According to DFT-PBEsol, orthorhombic TaGe (Fdd2) has a volume of the conventional unit cell of 279.9 Å³ and a number of atoms in the cell of 16. According to DFT-PBEsol, orthorhombic B2NP (Pmn21) has a unit cell volume of 68.41 Å³ and a number of atoms in the cell of 8. At the hybrid DFT (HSE06) level, rhombohedral FrCrS2 (R-3m) shows a conventional cell volume (hexagonal axes) of 285.1 Å³ and a number of atoms in the cell of 12. At the PBE+U level, monoclinic manganese metavanadate (MnV2O6) (C2/m) shows a unit cell volume (18 atoms) of 256.0 Å³. According to vdW-DF-cx, CuBiSF2 (Cmcm) (remark: doubtful: it relaxed to a cell whose proportions differ from the given one's by over 8%) has a volume of the unit cell (Z = 4) of 342.2 Å³ and a volume per atom of 17.11 Å³. At the hybrid DFT (HSE06) level, orthorhombic Cs4Cu3AgO4 (Fmm2) shows a volume of the conventional unit cell (Z = 4) of 1233 Å³ and a volume per atom of 25.70 Å³. At the DFT-PBE level, Cd4ZnO5 (I4/mmm) shows a cell volume V of 258.7 Å³ and a number of atoms in the cell of 20. According to HSEsol, orthorhombic Cs2AcBr5 (Pnma) has a cell volume of 1248 Å³ and a number of formula units Z of 4. At the DFT (r2SCAN) level, cubic copper (Cu) (Fm-3m) shows a unit cell volume of 45.92 Å³, a number of atoms in the cell of 4 and a volume per atom of 11.48 Å³. According to r2SCAN+U+rVV10, Fe2O(CO2)F4 (P21/c) has a cell volume (20 atoms) of 267.4 Å³. At the hybrid DFT (HSE06) level, monoclinic Sr2CdTeO6 (C2/m) shows a unit cell volume of 275.0 Å³, a number of formula units Z of 2 and a volume per atom of 13.75 Å³. According to MACE-MPA-0 (machine-learned potential), monoclinic InAlGa2P4 (Cm) has a conventional cell volume of 357.4 Å³, a number of atoms in the cell of 16 and a volume per atom of 22.34 Å³. According to PET-OMAD-S (machine-learned potential), rhombohedral Pd3Sn (R-3m) has a conventional cell volume (hexagonal axes, Z = 3) of 188.0 Å³. At the DFT (r2SCAN) level, MnPtAl (P63/mmc) shows a unit-cell volume of 89.34 Å³ and a number of formula units Z of 2. At the DFT-PBEsol level, YMoN2 (R-3m) shows a cell volume (hexagonal axes, 12 atoms) of 138.3 Å³ and a volume per atom of 11.53 Å³. According to rev-vdW-DF2, rhombohedral tantalum disulfide (TaS2) (R-3m) has a unit cell volume (hexagonal axes) of 348.4 Å³, a number of formula units Z of 6 and a volume per atom of 19.36 Å³. According to DFT (r2SCAN), orthorhombic Hf3AlO (Cmcm) has a cell volume of 329.6 Å³ and a number of atoms in the cell of 20. According to DFT-PBEsol, tetragonal La5Se4S (I4/mmm) has a unit-cell volume (20 atoms) of 534.4 Å³. According to SCAN, Ti3Ru (Immm) has a conventional cell volume (Z = 2) of 123.8 Å³. According to DFT-PBEsol, Ni6Al2BiSb (Pmm2) has a volume of the unit cell of 145.1 Å³, a number of formula units Z of 1 and a volume per atom of 14.51 Å³. According to DFT (r2SCAN), NbCo2Ga (I4/mmm) has a unit-cell volume of 103.9 Å³ and a number of atoms in the cell of 8. At the r2SCAN+rVV10 level, rock-salt ScP (Fm-3m) shows a cell volume V of 149.8 Å³ and a number of atoms in the cell of 8. At the DFT (r2SCAN) level, SrNiUS4 (P21/m) shows a unit cell volume of 295.8 Å³ and a number of formula units Z of 2. According to r2SCAN-L, body-centered tetragonal indium has a cell volume V of 55.16 Å³ and a number of atoms in the cell of 2. At the DFT-PBE level, La2NiMnO6 (Fm-3m) shows a unit cell volume (40 atoms) of 463.6 Å³ and a volume per atom of 11.59 Å³. According to PBE+D3, tetragonal calcium carbide (CaC2) (I4/mmm) has a volume of the unit cell (Z = 2) of 93.54 Å³. According to MACE-MPA-0 (machine-learned potential), tetragonal PtNi3Si2 (P4mm) has a unit cell volume (6 atoms) of 73.34 Å³. At the r2SCAN+rVV10 level, monoclinic Sn5Se4 (P21/c) shows a cell volume (18 atoms) of 518.9 Å³. According to r2SCAN+rVV10, triclinic copper(II) perrhenate (CuRe2O8) (P-1) has a cell volume of 165.7 Å³ and a number of atoms in the cell of 11. At the DFT (r2SCAN) level, tetragonal CaCuAuSi2 (I-4m2) shows a unit cell volume (10 atoms) of 174.5 Å³ and a volume per atom of 17.45 Å³. According to PET-OMat-S (machine-learned potential), rhombohedral lithium hexafluorophosphate (LiPF6) (R-3) has a unit-cell volume (hexagonal axes) of 281.0 Å³ and a number of atoms in the cell of 24. According to DFT (r2SCAN), orthorhombic PtSiSb (Pbca) has a volume of the unit cell of 468.2 Å³ and a number of atoms in the cell of 24.